Computed values

r2SCAN gives a (10-10)-oriented surface of BaCa2SbN in P6_3/mmc (remark: may be polar) a surface energy σ of 1.0 J/m^2. r²SCAN+rVV10 gives the (40-41) surface of PtBrCl in R-3m a surface energy σ of 0.2 J/m^2. LDA gives the (01-18) surface of Y4NiS3 in R-3m (no spin) a surface energy σ of 0.9 J/m^2. r2SCAN gives a (11-20)-oriented surface of Zr2Fe3Si in P6_3/mmc a surface energy σ of 2.4 J/m^2. r2SCAN predicts that a (111)-oriented surface of Sr8Ni in Fm-3m has a surface energy σ of 0.3 J/m^2. r2SCAN predicts that a (211)-oriented surface of Ba2PbTiO6 in Fm-3m has a surface energy σ of 0.9 J/m^2. r2SCAN predicts that a (011)-oriented surface of Nd3TaO7 in C222_1 (O termination above O, O and 2 O) has a surface energy σ of 0.9 J/m^2. r2SCAN gives the (111) surface of antifluorite Li2Se in Fm-3m (ending in Li over Se) a surface energy σ of 0.3 J/m^2. r2SCAN predicts that a (311)-oriented surface of GeS2 in Fd-3m has a surface energy σ of 0.2 J/m^2. r2SCAN predicts that the (001) surface of YSi in Pnma (ending in YSi over YSi) has a surface energy σ of 1.3 J/m^2. r2SCAN gives the (001) surface of SrRu2As2 in I4/mmm (ending in half a plane of Sr over As) a surface energy σ of 0.7 J/m^2. r2SCAN predicts that a (101)-oriented surface of o-Ni4B3 (spin-restricted) has a surface energy σ of 2.3 J/m^2.